DFT results

With MACE-MPA-0 (machine-learned potential), we obtain for Fe<sub>2</sub>Co<sub>2</sub>Al (#166) a C44 of 87.82 GPa, a Poisson's ratio (Voigt–Reuss–Hill average) of 0.290, a longitudinal wave speed c<sub>L</sub> in a polycrystal of 6.826 km/s, a v<sub>t</sub> (polycrystal) of 3.713 km/s and a Debye temperature from elastic constants of 542.5 K.
Calculations on Ag<sub>5</sub>ScF<sub>8</sub> (#82) with r2SCAN meta-GGA yield a ⟨V<sub>Bader</sub>⟩(Ag) of 16.5 Å^3, a ⟨V<sub>Bader</sub>⟩(Sc) of 8.0 Å^3 and a ⟨V<sub>Bader</sub>⟩(F) of 11.2 Å^3.
Calculations on Ca<sub>3</sub>Y<sub>2</sub>Sb<sub>3</sub>O<sub>14</sub> (#12) with r2SCAN meta-GGA yield a ρλ product along the least favorable axis of 464 ×10⁻¹⁶ Ω m² and a transport spin polarisation of -100 %.
Calculations on MoRu (Pm-3m) with DFT-LDA yield a N(E) within ~0.2 eV of E<sub>F</sub> of 2.104 states/eV per atom, a Fermi velocity averaged over the Fermi surface of 3.346 10⁵ m/s and a highest spin moment of any atom of 0.000 Bohr magnetons.
Calculations on a substitutional Al impurity at the Mg site (Al<sub>Mg</sub>) in BaAg<sub>2</sub>MgV<sub>2</sub>O<sub>8</sub> (#147) with r²SCAN with HSE06 band edges (remark: further charges may be stable) yield a N<sub>unpaired</sub> (q = +1) of 0.00 and a N<sub>unpaired</sub> (q = 0) of 1.
With r²SCAN+U, we obtain for the (10-1) surface of Ca2CrSbO6 (P21/c) (ending in 2 O over O, from the bulk band edges) an E<sub>vac</sub> − E<sub>VBM</sub> of 5.52 eV.
With r²SCAN+rVV10, we obtain for C14H10ClP (P21) a DOS effective mass m<sub>d</sub>* of the conduction band of 3.7 mₑ, an effective density of states in the conduction band at 300 K of 1.8e+20 per cm³, a ΔE to next CB of 0.01 eV, a m<sub>h</sub> of 27 mₑ, a hole DOS mass m<sub>dh</sub> of 12 mₑ and a N<sub>v</sub> at 300 K of 9.8e+20 per cm³.
With DFT-LDA, we obtain for TiW (#221) a volume per atom of 15.1 A^3/atom.